Simulation summary

With DFT-r2SCAN, we obtain for monoclinic Nb3WMo in C2/m, monoclinic an ε2 at 3 eV excluding the intraband (Drude) term of 21 and an ε2 at 5 eV excluding the intraband (Drude) term of 24.
With r2SCAN+rVV10, we obtain for cubic CuPd5Te8 in F-43m, cubic an ε2 at 3 eV excluding the intraband (Drude) term of 6.0 and an ε2 at 5 eV excluding the intraband (Drude) term of 5.8.
With DFT-r2SCAN, we obtain for CaCd2In in Cmcm an ε2 at 3 eV excluding the intraband (Drude) term of 11 and an ε2 at 5 eV excluding the intraband (Drude) term of 4.0.
With DFT-r2SCAN, we obtain for cubic MnRhZnGa in F-43m, cubic an ε2 at 0.5 eV excluding the intraband (Drude) term of 35, an ε2 at 0.75 eV excluding the intraband (Drude) term of 9.5, an ε2 at 1 eV excluding the intraband (Drude) term of 8.8, an ε2 at 1.25 eV excluding the intraband (Drude) term of 10, an ε2 at 1.5 eV excluding the intraband (Drude) term of 10 and an ε2 at 2 eV excluding the intraband (Drude) term of 11.
Calculations on tetragonal Pd9InGa2 in P4/mmm, tetragonal with DFT-r2SCAN yield an ε2 at 0.5 eV excluding the intraband (Drude) term of 41, an ε2 at 0.75 eV excluding the intraband (Drude) term of 27, an ε2 at 1 eV excluding the intraband (Drude) term of 24, an ε2 at 1.25 eV excluding the intraband (Drude) term of 25, an ε2 at 1.5 eV excluding the intraband (Drude) term of 27 and an ε2 at 2 eV excluding the intraband (Drude) term of 34.
With DFT-r2SCAN, we obtain for Cu6Zn2Al in C2/m an ε2 at 0.5 eV excluding the intraband (Drude) term of 57, an ε2 at 0.75 eV excluding the intraband (Drude) term of 24, an ε2 at 1 eV excluding the intraband (Drude) term of 15, an ε2 at 1.25 eV excluding the intraband (Drude) term of 8.0, an ε2 at 1.5 eV excluding the intraband (Drude) term of 5.0 and an ε2 at 2 eV excluding the intraband (Drude) term of 5.2.
With DFT-r2SCAN, we obtain for tetragonal Ca5Cu2Ga in I4/mcm, tetragonal an ε2 at 0.5 eV excluding the intraband (Drude) term of 70, an ε2 at 0.75 eV excluding the intraband (Drude) term of 43, an ε2 at 1 eV excluding the intraband (Drude) term of 35, an ε2 at 1.25 eV excluding the intraband (Drude) term of 28, an ε2 at 1.5 eV excluding the intraband (Drude) term of 18 and an ε2 at 2 eV excluding the intraband (Drude) term of 11.
Calculations on Sr2AgGa2 in Amm2 with DFT-r2SCAN yield an ε2 at 3 eV excluding the intraband (Drude) term of 10 and an ε2 at 5 eV excluding the intraband (Drude) term of 4.0.
With DFT-r2SCAN, we obtain for Hf2RhZn in P4/mmm an ε2 at 3 eV excluding the intraband (Drude) term of 11 and an ε2 at 5 eV excluding the intraband (Drude) term of 11.
With DFT-r2SCAN, we obtain for tetragonal Cu5Ga2Al in I4/mmm, tetragonal an ε2 at 0.5 eV excluding the intraband (Drude) term of 21, an ε2 at 0.75 eV excluding the intraband (Drude) term of 11, an ε2 at 1 eV excluding the intraband (Drude) term of 28, an ε2 at 1.25 eV excluding the intraband (Drude) term of 25, an ε2 at 1.5 eV excluding the intraband (Drude) term of 21 and an ε2 at 2 eV excluding the intraband (Drude) term of 18.
With DFT-r2SCAN, we obtain for monoclinic YIrO5 in C2/c, monoclinic an ε2 at 3 eV excluding the intraband (Drude) term of 6.0 and an ε2 at 5 eV excluding the intraband (Drude) term of 3.1.
Calculations on tetragonal YbFe4Ge2 in P4_2/mnm, tetragonal with DFT-r2SCAN yield an ε2 at 3 eV excluding the intraband (Drude) term of 12 and an ε2 at 5 eV excluding the intraband (Drude) term of 7.2.
Calculations on monoclinic Mg2Ir2Ge in C2/c, monoclinic with DFT-r2SCAN yield an ε2 at 3 eV excluding the intraband (Drude) term of 13 and an ε2 at 5 eV excluding the intraband (Drude) term of 7.6.
Calculations on tetragonal NiCu2Zn in P4/mmm, tetragonal with DFT-r2SCAN yield an ε2 at 3 eV excluding the intraband (Drude) term of 9.1 and an ε2 at 5 eV excluding the intraband (Drude) term of 7.0.
With DFT-r2SCAN, we obtain for orthorhombic Mg6Zn5Sn in Immm, orthorhombic an ε2 at 0.5 eV excluding the intraband (Drude) term of 143, an ε2 at 0.75 eV excluding the intraband (Drude) term of 45, an ε2 at 1 eV excluding the intraband (Drude) term of 24, an ε2 at 1.25 eV excluding the intraband (Drude) term of 18, an ε2 at 1.5 eV excluding the intraband (Drude) term of 18 and an ε2 at 2 eV excluding the intraband (Drude) term of 22.
Calculations on CaCu2In2 in C2/m with DFT-r2SCAN yield an ε2 at 0.5 eV excluding the intraband (Drude) term of 48, an ε2 at 0.75 eV excluding the intraband (Drude) term of 48, an ε2 at 1 eV excluding the intraband (Drude) term of 28, an ε2 at 1.25 eV excluding the intraband (Drude) term of 23, an ε2 at 1.5 eV excluding the intraband (Drude) term of 19 and an ε2 at 2 eV excluding the intraband (Drude) term of 9.9.
Calculations on La3Ga3Al2 in Cmcm with DFT-r2SCAN yield an ε2 at 3 eV excluding the intraband (Drude) term of 13 and an ε2 at 5 eV excluding the intraband (Drude) term of 8.8.
With DFT-r2SCAN, we obtain for tetragonal Sc2InSn2 in P4/mbm, tetragonal an ε2 at 3 eV excluding the intraband (Drude) term of 16 and an ε2 at 5 eV excluding the intraband (Drude) term of 8.7.
Calculations on orthorhombic Sc6AgZn5 in Cmmm, orthorhombic with DFT-r2SCAN yield an ε2 at 0.5 eV excluding the intraband (Drude) term of 28, an ε2 at 0.75 eV excluding the intraband (Drude) term of 8.5, an ε2 at 1 eV excluding the intraband (Drude) term of 7.4, an ε2 at 1.25 eV excluding the intraband (Drude) term of 16, an ε2 at 1.5 eV excluding the intraband (Drude) term of 18 and an ε2 at 2 eV excluding the intraband (Drude) term of 14.
Calculations on hexagonal Li2Pt in P6/mmm, hexagonal with DFT-r2SCAN yield an ε2 at 3 eV excluding the intraband (Drude) term of 13 and an ε2 at 5 eV excluding the intraband (Drude) term of 3.5.
With DFT-r2SCAN, we obtain for orthorhombic ordered Sr0.5Ca0.5Ga2 in Immm, orthorhombic an ε2 at 0.5 eV excluding the intraband (Drude) term of 14, an ε2 at 0.75 eV excluding the intraband (Drude) term of 18, an ε2 at 1 eV excluding the intraband (Drude) term of 16, an ε2 at 1.25 eV excluding the intraband (Drude) term of 11, an ε2 at 1.5 eV excluding the intraband (Drude) term of 8.5 and an ε2 at 2 eV excluding the intraband (Drude) term of 19.
With DFT-r2SCAN, we obtain for tetragonal Ca2Rh3PdAs4 in P-4m2, tetragonal an ε2 at 3 eV excluding the intraband (Drude) term of 6.5 and an ε2 at 5 eV excluding the intraband (Drude) term of 7.2.
With DFT-r2SCAN, we obtain for monoclinic La3Mg2Ga4 in C2/m, monoclinic an ε2 at 0.5 eV excluding the intraband (Drude) term of 52, an ε2 at 0.75 eV excluding the intraband (Drude) term of 30, an ε2 at 1 eV excluding the intraband (Drude) term of 22, an ε2 at 1.25 eV excluding the intraband (Drude) term of 23, an ε2 at 1.5 eV excluding the intraband (Drude) term of 24 and an ε2 at 2 eV excluding the intraband (Drude) term of 22.
Calculations on monoclinic La4Pd5Au2 in P2/m, monoclinic with DFT-r2SCAN yield an ε2 at 0.5 eV excluding the intraband (Drude) term of 62, an ε2 at 0.75 eV excluding the intraband (Drude) term of 40, an ε2 at 1 eV excluding the intraband (Drude) term of 28, an ε2 at 1.25 eV excluding the intraband (Drude) term of 22, an ε2 at 1.5 eV excluding the intraband (Drude) term of 15 and an ε2 at 2 eV excluding the intraband (Drude) term of 12.
With DFT-r2SCAN, we obtain for cubic AuAl7 in Fm-3m, cubic an ε2 at 0.5 eV excluding the intraband (Drude) term of 237, an ε2 at 0.75 eV excluding the intraband (Drude) term of 211, an ε2 at 1 eV excluding the intraband (Drude) term of 85, an ε2 at 1.25 eV excluding the intraband (Drude) term of 49, an ε2 at 1.5 eV excluding the intraband (Drude) term of 49 and an ε2 at 2 eV excluding the intraband (Drude) term of 31.
With DFT-r2SCAN, we obtain for orthorhombic Rh6Zn5Ge in Cmmm, orthorhombic an ε2 at 0.5 eV excluding the intraband (Drude) term of 28, an ε2 at 0.75 eV excluding the intraband (Drude) term of 17, an ε2 at 1 eV excluding the intraband (Drude) term of 14, an ε2 at 1.25 eV excluding the intraband (Drude) term of 13, an ε2 at 1.5 eV excluding the intraband (Drude) term of 13 and an ε2 at 2 eV excluding the intraband (Drude) term of 15.
With DFT-r2SCAN, we obtain for trigonal KMnTc2O8 in P-3m1, trigonal an ε2 at 3 eV excluding the intraband (Drude) term of 2.7 and an ε2 at 5 eV excluding the intraband (Drude) term of 2.8.
Calculations on tetragonal HfPd14In in P4/mmm, tetragonal with DFT-r2SCAN yield an ε2 at 0.5 eV excluding the intraband (Drude) term of 73, an ε2 at 0.75 eV excluding the intraband (Drude) term of 59, an ε2 at 1 eV excluding the intraband (Drude) term of 46, an ε2 at 1.25 eV excluding the intraband (Drude) term of 33, an ε2 at 1.5 eV excluding the intraband (Drude) term of 28 and an ε2 at 2 eV excluding the intraband (Drude) term of 19.
With DFT-r2SCAN, we obtain for orthorhombic Ni12AlB5 in Immm, orthorhombic an ε2 at 3 eV excluding the intraband (Drude) term of 9.8 and an ε2 at 5 eV excluding the intraband (Drude) term of 7.2.
With DFT-r2SCAN, we obtain for tetragonal Sc5RuCu4 in P4/mmm, tetragonal an ε2 at 3 eV excluding the intraband (Drude) term of 8.2 and an ε2 at 5 eV excluding the intraband (Drude) term of 8.4.
With DFT-r2SCAN, we obtain for cubic BaAgGa in P2_13, cubic an ε2 at 3 eV excluding the intraband (Drude) term of 9.3 and an ε2 at 5 eV excluding the intraband (Drude) term of 2.6.
With DFT-r2SCAN, we obtain for cubic Y4RuGa12 in Im-3m, cubic an ε2 at 3 eV excluding the intraband (Drude) term of 16 and an ε2 at 5 eV excluding the intraband (Drude) term of 9.2.